Computed values

r²SCAN gives Pd4Au5Bi (C2/m) an E_above_hull of 95 meV/atom, an atomization energy per atom of 3.63 eV/atom, a D(EF) of 0.31 per eV per atom, a bare Sommerfeld coefficient of 7.2 mJ/(mol K²), a volumetric mass density of 14.72 g/cm^3 and a formation energy with SOC of -0.033 eV/atom.
r²SCAN predicts that TiNpS3 (Pnma) has an E_above_hull of 31 meV/atom, an atomization energy per atom of 5.46 eV/atom, a D(EF) of 0.27 per eV per atom, a bare Sommerfeld coefficient of 3.15 mJ/(mol K²), a volumetric mass density of 6.55 g/cm^3 and a formation energy with SOC of -1.839 eV/atom.
r²SCAN gives Sr2Ag4In3Ga (P-4m2) an E_above_hull of 63 meV/atom, an atomization energy per atom of 2.82 eV/atom, a D(EF) of 0.50 per eV per atom, a bare Sommerfeld coefficient of 11.7 mJ/(mol K²) and a volumetric mass density of 6.90 g/cm^3.
r²SCAN gives SrAgZn (Imm2) an E_above_hull of 11 meV/atom, an atomization energy per atom of 2.31 eV/atom, a D(EF) of 0.54 per eV per atom, a bare Sommerfeld coefficient of 3.81 mJ/(mol K²) and a volumetric mass density of 5.86 g/cm^3.
r²SCAN predicts that Ru3VY2 (P63/mmc) has an E_above_hull of 0.0 meV/atom, an atomization energy per atom of 5.65 eV/atom, a D(EF) of 0.64 per eV per atom, a bare Sommerfeld coefficient of 9.06 mJ/(mol K²) and a volumetric mass density of 8.39 g/cm^3.
r²SCAN gives molybdenum sesquisulfide (Mo2S3) (P21/m) an E_above_hull of 63 meV/atom, an atomization energy per atom of 4.84 eV/atom, a D(EF) of 0.33 per eV per atom, a bare Sommerfeld coefficient of 3.90 mJ/(mol K²) and a volumetric mass density of 5.73 g/cm^3. In experiments on Mo2S3 (P21/m), the density is 5.91 g/cm³ (monoclinic).
r²SCAN predicts that Ga2Au3Ba (Cmcm) has an E_above_hull of 0.0 meV/atom, an atomization energy per atom of 3.59 eV/atom, a D(EF) of 0.47 per eV per atom, a bare Sommerfeld coefficient of 6.60 mJ/(mol K²), a volumetric mass density of 10.9 g/cm^3 and a formation energy with SOC of -0.605 eV/atom.
r²SCAN predicts that SnGaAu4 (C2/m) has an E_above_hull of 61 meV/atom, an atomization energy per atom of 3.36 eV/atom, a D(EF) of 0.29 per eV per atom, a bare Sommerfeld coefficient of 4.14 mJ/(mol K²), a volumetric mass density of 14.27 g/cm^3 and a formation energy with SOC of -0.058 eV/atom.
r²SCAN+U predicts that BaMn2CmO6 (P4/mmm) has an E_above_hull of 32 meV/atom, a D(EF) of 0.09 per eV per atom, a bare Sommerfeld coefficient of 0.26 ×10⁻⁴ k_B/K per atom, a volumetric mass density of 8.33 g/cm^3, a net magnetic moment of 0.00 μB per formula unit and a formation energy with SOC of -2.670 eV/atom.
r²SCAN predicts that In2Ti3HfC2 (P3m1) has an E_above_hull of 18 meV/atom, an atomization energy per atom of 5.84 eV/atom, a D(EF) of 0.27 per eV per atom, a bare Sommerfeld coefficient of 5.12 mJ/(mol K²), a volumetric mass density of 7.62 g/cm^3 and a formation energy with SOC of -0.785 eV/atom.
r²SCAN gives GaY2LaC (P4/mmm) an E_above_hull of 73 meV/atom, an atomization energy per atom of 5.00 eV/atom, a D(EF) of 0.27 per eV per atom, a bare Sommerfeld coefficient of 3.15 mJ/(mol K²) and a volumetric mass density of 5.36 g/cm^3.
r²SCAN gives BiAu4Mn (P4/mmm) an E_above_hull of 83 meV/atom, an atomization energy per atom of 3.28 eV/atom, a D(EF) of 0.31 per eV per atom, a bare Sommerfeld coefficient of 4.32 mJ/(mol K²), a volumetric mass density of 15.11 g/cm^3 and a formation energy with SOC of -0.064 eV/atom.
r²SCAN predicts that In3CuMg2 (Cmcm) has an E_above_hull of 71 meV/atom, an atomization energy per atom of 2.47 eV/atom, a D(EF) of 0.32 per eV per atom, a bare Sommerfeld coefficient of 4.56 mJ/(mol K²) and a volumetric mass density of 5.94 g/cm^3.
r²SCAN gives Ba4PdIn (C2/c) an E_above_hull of 53 meV/atom, an atomization energy per atom of 2.84 eV/atom, a D(EF) of 0.63 per eV per atom, a bare Sommerfeld coefficient of 8.88 mJ/(mol K²) and a volumetric mass density of 4.89 g/cm^3.
r²SCAN gives Mg3Ag5F12 (P-62m) an E_above_hull of 33 meV/atom, an atomization energy per atom of 3.87 eV/atom, a D(EF) of 0.42 per eV per atom, a bare Sommerfeld coefficient of 19.8 mJ/(mol K²) and a volumetric mass density of 5.46 g/cm^3.
r²SCAN predicts that Pu4Sb2AsN2 (C2/m) has an E_above_hull of 12 meV/atom, an atomization energy per atom of 4.64 eV/atom, a D(EF) of 0.63 per eV per atom, a bare Sommerfeld coefficient of 13.41 mJ/(mol K²), a volumetric mass density of 10.54 g/cm^3 and a formation energy with SOC of -1.279 eV/atom.
r²SCAN gives Ni2YTe3 (P21/m) an E_above_hull of 144 meV/atom, an atomization energy per atom of 4.04 eV/atom, a D(EF) of 0.77 per eV per atom, a bare Sommerfeld coefficient of 10.86 mJ/(mol K²), a volumetric mass density of 6.55 g/cm^3 and a formation energy with SOC of -0.658 eV/atom.
r²SCAN gives AlTiCu2 (P63/mmc) an E_above_hull of 57 meV/atom, an atomization energy per atom of 4.30 eV/atom, a D(EF) of 0.39 per eV per atom, a bare Sommerfeld coefficient of 3.72 mJ/(mol K²) and a volumetric mass density of 6.05 g/cm^3.
r²SCAN gives YPd7Zn5 (Imm2) an E_above_hull of 86 meV/atom, an atomization energy per atom of 3.68 eV/atom, a D(EF) of 0.30 per eV per atom, a bare Sommerfeld coefficient of 9.2 mJ/(mol K²) and a volumetric mass density of 9.68 g/cm^3.
r²SCAN predicts that Al5GaTi2 (Pbam) has an E_above_hull of 40 meV/atom, an atomization energy per atom of 4.17 eV/atom, a D(EF) of 0.54 per eV per atom, a bare Sommerfeld coefficient of 10.08 mJ/(mol K²) and a volumetric mass density of 4.05 g/cm^3.
r²SCAN gives Al3Pt2La5 (Cmcm) an E_above_hull of 47 meV/atom, an atomization energy per atom of 4.93 eV/atom, a D(EF) of 0.80 per eV per atom, a bare Sommerfeld coefficient of 18.9 mJ/(mol K²), a volumetric mass density of 7.10 g/cm^3 and a formation energy with SOC of -0.747 eV/atom.
r²SCAN gives Ag2Mg2Ba (I4/mmm) an E_above_hull of 14 meV/atom, an atomization energy per atom of 2.45 eV/atom, a D(EF) of 0.50 per eV per atom, a bare Sommerfeld coefficient of 5.95 mJ/(mol K²) and a volumetric mass density of 5.02 g/cm^3.
r²SCAN predicts that Zn2CuSr2 (C2/m) has an E_above_hull of 27 meV/atom, an atomization energy per atom of 2.24 eV/atom, a D(EF) of 0.58 per eV per atom, a bare Sommerfeld coefficient of 6.80 mJ/(mol K²) and a volumetric mass density of 4.61 g/cm^3.
r²SCAN predicts that Pu2LuO6 (Immm) has an E_above_hull of 0.0 meV/atom, an atomization energy per atom of 6.60 eV/atom, a D(EF) of 0.17 per eV per atom, a bare Sommerfeld coefficient of 3.60 mJ/(mol K²), a volumetric mass density of 11.24 g/cm^3 and a formation energy with SOC of -3.548 eV/atom.
r²SCAN gives CrMo4V5 (P4/mmm) an E_above_hull of 28 meV/atom, an atomization energy per atom of 5.02 eV/atom, a D(EF) of 0.75 per eV per atom, a bare Sommerfeld coefficient of 17.7 mJ/(mol K²) and a volumetric mass density of 8.18 g/cm^3.
r²SCAN predicts that Al3ZnAg4Sr2 (P-4m2) has an E_above_hull of 69 meV/atom, an atomization energy per atom of 2.96 eV/atom, a D(EF) of 0.50 per eV per atom, a bare Sommerfeld coefficient of 11.8 mJ/(mol K²) and a volumetric mass density of 5.68 g/cm^3.
r²SCAN gives Al8Ni4Hf (I4/mmm) an E_above_hull of 33 meV/atom, an atomization energy per atom of 4.71 eV/atom, a D(EF) of 0.43 per eV per atom, a bare Sommerfeld coefficient of 13.1 mJ/(mol K²), a volumetric mass density of 5.89 g/cm^3 and a formation energy with SOC of -0.576 eV/atom.
r²SCAN gives Zn4Cu4Ni (I4/mmm) an E_above_hull of 43 meV/atom, an atomization energy per atom of 2.99 eV/atom, a D(EF) of 0.34 per eV per atom, a bare Sommerfeld coefficient of 7.20 mJ/(mol K²) and a volumetric mass density of 8.66 g/cm^3.
r²SCAN predicts that Zn2PtSr3 (Pnma) has an E_above_hull of 7 meV/atom, an atomization energy per atom of 2.82 eV/atom, a D(EF) of 0.67 per eV per atom, a bare Sommerfeld coefficient of 9.42 mJ/(mol K²), a volumetric mass density of 5.33 g/cm^3 and a formation energy with SOC of -0.471 eV/atom.
r²SCAN+rVV10 predicts that Bi3Ba2 (P4/mbm) has an E_above_hull of 57 meV/atom, an atomization energy per atom of 3.31 eV/atom, a D(EF) of 0.59 per eV per atom, a bare Sommerfeld coefficient of 6.95 mJ/(mol K²), a volumetric mass density of 7.80 g/cm^3 and a formation energy with SOC of -0.888 eV/atom.
r²SCAN gives CrNb2 (I4/mmm) an E_above_hull of 141 meV/atom, an atomization energy per atom of 5.31 eV/atom, a D(EF) of 0.94 per eV per atom, a bare Sommerfeld coefficient of 6.66 mJ/(mol K²) and a volumetric mass density of 8.28 g/cm^3.
r²SCAN gives AlMn6CaGe5 (Cm) an E_above_hull of 96 meV/atom, an atomization energy per atom of 3.64 eV/atom, a D(EF) of 0.40 per eV per atom, a bare Sommerfeld coefficient of 12.1 mJ/(mol K²) and a volumetric mass density of 6.13 g/cm^3.